r²SCAN run on Ba3Sn4Ge2 in C2/m finished: ΔE_hull = 15 meV/atom, E_coh per atom = 3.65 eV per atom, DOS at E_F = 0.03 per eV per atom, bare Sommerfeld coefficient = 0.63 mJ/(mol K²), density = 5.72 g cm⁻³, heat of formation with spin-orbit effects included = -0.661 eV per atom
r²SCAN run on Ti5Fe4Ag in P4/mmm, #123 finished: ΔE_hull = 36 meV/atom, E_coh per atom = 4.65 eV per atom, DOS at E_F = 0.52 per eV per atom, bare Sommerfeld coefficient = 12.4 mJ/(mol K²), density = 6.78 g cm⁻³
r²SCAN run on Ba3Au2Al9 in Immm, #71 finished: ΔE_hull = 104 meV/atom, E_coh per atom = 3.57 eV per atom, DOS at E_F = 0.27 per eV per atom, bare Sommerfeld coefficient = 9.0 mJ/(mol K²), density = 5.11 g cm⁻³, heat of formation with spin-orbit effects included = -0.350 eV per atom
r²SCAN run on Ba5Ca2Ta3O15 in I4/m, #87 finished: ΔE_hull = 40 meV/atom, E_coh per atom = 6.46 eV per atom, DOS at E_F = 0.28 per eV per atom, bare Sommerfeld coefficient = 16.5 mJ/(mol K²), density = 6.86 g cm⁻³, heat of formation with spin-orbit effects included = -3.223 eV per atom
r²SCAN run on HoNiAl in P-62m, #189 finished: ΔE_hull = 7 meV/atom, DOS at E_F = 0.76 per eV per atom, bare Sommerfeld coefficient = 5.37 mJ/(mol K²), density = 7.87 g cm⁻³
r²SCAN run on GdCuSi in P63/mmc finished: ΔE_hull = 0.0 meV/atom, E_coh per atom = 4.88 eV per atom, DOS at E_F = 0.46 per eV per atom, bare Sommerfeld coefficient = 3.24 mJ/(mol K²), density = 7.20 g cm⁻³
r²SCAN run on Mg3Rh13 in Amm2, #38 finished: ΔE_hull = 74 meV/atom, E_coh per atom = 4.88 eV per atom, DOS at E_F = 1.10 per eV per atom, bare Sommerfeld coefficient = 41.4 mJ/(mol K²), density = 10.33 g cm⁻³
r²SCAN run on CaNiGeH in P4/nmm, #129 finished: ΔE_hull = 30 meV/atom, E_coh per atom = 3.81 eV per atom, DOS at E_F = 0.32 per eV per atom, bare Sommerfeld coefficient = 3.00 mJ/(mol K²), density = 4.67 g cm⁻³
r²SCAN run on ZrCu3Ga in P21/m, #11 finished: ΔE_hull = 97 meV/atom, E_coh per atom = 4.26 eV per atom, DOS at E_F = 0.48 per eV per atom, bare Sommerfeld coefficient = 5.65 mJ/(mol K²), density = 8.11 g cm⁻³
r²SCAN run on Zr3TlIn2 in P4/mmm, #123 finished: ΔE_hull = 1 meV/atom, E_coh per atom = 4.34 eV per atom, DOS at E_F = 0.57 per eV per atom, bare Sommerfeld coefficient = 8.04 mJ/(mol K²), density = 8.85 g cm⁻³, heat of formation with spin-orbit effects included = -0.364 eV per atom
r²SCAN run on MgHf2Zr2 in C2/c, #15 finished: ΔE_hull = 83 meV/atom, E_coh per atom = 5.10 eV per atom, DOS at E_F = 0.97 per eV per atom, bare Sommerfeld coefficient = 11.40 mJ/(mol K²), density = 8.31 g cm⁻³, heat of formation with spin-orbit effects included = 0.061 eV per atom
r2SCAN+rVV10 run on Y10NiSb5 in Pmc21, #26 finished: ΔE_hull = 7 meV/atom, E_coh per atom = 4.87 eV per atom, DOS at E_F = 0.57 per eV per atom, bare Sommerfeld coefficient = 21.4 mJ/(mol K²), density = 5.93 g cm⁻³, heat of formation with spin-orbit effects included = -0.979 eV per atom
r²SCAN run on AuZnGa in F-43m, #216 finished: ΔE_hull = 0.0 meV/atom, E_coh per atom = 2.79 eV per atom, DOS at E_F = 0.32 per eV per atom, bare Sommerfeld coefficient = 2.28 mJ/(mol K²), density = 10.02 g cm⁻³, heat of formation with spin-orbit effects included = -0.236 eV per atom
r²SCAN run on LaCuAlGe2 in I-4m2, #119 finished: ΔE_hull = 54 meV/atom, E_coh per atom = 4.37 eV per atom, DOS at E_F = 0.39 per eV per atom, bare Sommerfeld coefficient = 4.65 mJ/(mol K²), density = 6.43 g cm⁻³
r²SCAN run on CeSm2YN4 in P2/m, #10 finished: ΔE_hull = 10 meV/atom, DOS at E_F = 0.50 per eV per atom, bare Sommerfeld coefficient = 9.36 mJ/(mol K²), density = 7.72 g cm⁻³, net moment μ_net not counting the samarium 4f electrons = 0.47 μB per formula unit
r²SCAN run on ZrZnSb2 in P4/mmm, #123 finished: ΔE_hull = 150 meV/atom, E_coh per atom = 3.40 eV per atom, DOS at E_F = 0.33 per eV per atom, bare Sommerfeld coefficient = 3.08 mJ/(mol K²), density = 7.59 g cm⁻³, heat of formation with spin-orbit effects included = -0.333 eV per atom